Simulation summary

Within Boltzmann equation in PET-OMat, on a structure that the potential relaxed and DFT didn't, NdMnO4 in I41/amd (temperature: 300) (remark: without scattering by spins) is found to have a Tr(κ_L)/3 at 300 K (BTE, ML interatomic potential) of 6.79 W m-1 K-1, a κ_ph at 300 K along the most thermally conductive direction, from the BTE using a machine learning potential (MLP) of 9.27 W m-1 K-1, a phonon thermal conductivity κ_ph in the direction where it is lowest, from the Boltzmann equation with an ML potential at 300 K of 5.55 W m-1 K-1, a κ_L,max/κ_L,min at 300 K (MLIP, BTE) of 1.67, an average isotopically pure lattice thermal conductivity at 300 K (BTE, machine-learning potential) of 6.84 W m-1 K-1 and a 300 K lattice thermal conductivity (LTC) along a from the Peierls–Boltzmann equation using a machine-learned potential of 5.55 W m-1 K-1.

Within HSE06, monoclinic lead magnesium iodide PbMgI4 in C2/m, monoclinic is found to have a theoretical E_g (monolayer) of 3.45 eV.

TaCr3Ga2C2 in P3m1 was studied in r²SCAN, where its magnetic moment at the Ta site equals -0.07 μB.

cubic tantalum germanide TaGe in P213, cubic was studied in r²SCAN, where its electron-phonon resistivity at 300 K equals 20.3 μΩ cm.

tetragonal BeCdGe2P4 in I-4, tetragonal was studied in HISS, where its CBM effective mass equals 0.45 m0.

Within r²SCAN+rVV10, pyrochlore Ca2Ta2O7 (100)/cubic BN (110) is found to have a W_sep of 1.12 J/m^2, a minimum interfacial distance of 1.41 angstrom and a dipole potential step across the interface of 0.03 eV.

tetragonal scandium zinc antimonide Sc2ZnSb4 in P-4m2, tetragonal ((001)-plane biaxial strain: +1.6%, cell clamped out of plane) was studied in PBEsol (remark: doubtful: the k-mesh, or the interpolation on it, may be too coarse), where its D(E) averaged from about 0.2 eV below to about 0.2 eV above E_F equals 0.345 states/eV per atom.

S on C's site next to interstitial C in 4H-SiC in P63mc was studied in HSE06 (remark: S_C–C_i(+3) is lower with its parts further apart; the host may rearrange around S_C–C_i(+3)), where its binding energy E_b for Fermi energy at the valence band edge (energy cost of separating the pair) equals -2.69 eV.

Within r²SCAN, trigonal LaYCu2GeSi in P3m1, trigonal is found to have an Im ε_inter at ħω = 0.5 eV of 14, an Im ε_inter at ħω = 0.75 eV of 18, an Im ε_inter at ħω = 1 eV of 36, an Im ε_inter at ħω = 1.25 eV of 29, an Im ε_inter at ħω = 1.5 eV of 27 and an Im ε_inter at ħω = 2 eV of 13.

Within r²SCAN, hexagonal Mg2CoSn intermetallic in P63/mmc, hexagonal is found to have a theoretical bandgap of 0.00 eV.

Within r²SCAN, orthorhombic LaBSe3 in Pna21, orthorhombic is found to have a maximum longitudinal piezoelectric modulus e of 0.28 C m⁻², a largest longitudinal piezoelectric modulus d of 5.6 pC/N, a largest shear component of the piezoelectric strain tensor of 10.2 pC/N, a magnitude of the piezoelectric charge constant under hydrostatic pressure of 2.3 pC/N, a longitudinal piezoelectric g constant maximised over direction of 45.1 mV m/N and a maximum thickness-mode electromechanical coupling coefficient k_t² of 0.9 %.

tetragonal LaTeS in P4/nmm, tetragonal was studied in r²SCAN+rVV10, where its average Bader charge of La equals 1.83 e, its average Bader charge of Te equals -0.50 e and its average Bader charge of S equals -1.33 e.

Within r²SCAN shifted to the HSE06 gap, tetragonal strontium mercury cadmium fluoride SrHg2CdF8 in I-4m2, tetragonal is found to have an E_onset (direct absorption, α = 1/μm) of 4.90 eV, a theoretical optical absorption onset relative to E_g of 0.88 eV, an E_onset (direct absorption, α = 10/μm) of 5.49 eV, a 589 nm absorption coefficient due to k-conserving transitions of 0.00 per μm and a theoretical maximum power conversion efficiency of a 0.5 μm thick solar cell from direct absorption of 0.0 %.

tetragonal yttrium iridium indium carbide Y2IrInC in P4/mmm, tetragonal was studied in r²SCAN, where its dip position in the reflection spectrum equals 500 nm and its dip reflectivity R_dip equals 44 %.

triclinic Li2Cd3GeTe3Se2S in P1, triclinic was studied in G0W0 with spin-orbit coupling, where its theoretical bandgap equals 1.94 eV.

Within r²SCAN, monoclinic Ba3Mg2Zn4 intermetallic in C2/m, monoclinic is found to have an elastic constant C11 of 31.1 GPa, an elastic constant C12 of 27.3 GPa, an elastic constant C13 of 15.1 GPa, an elastic constant C22 of 36.6 GPa, an elastic constant C23 of 23.8 GPa and an elastic constant C33 of 35.9 GPa.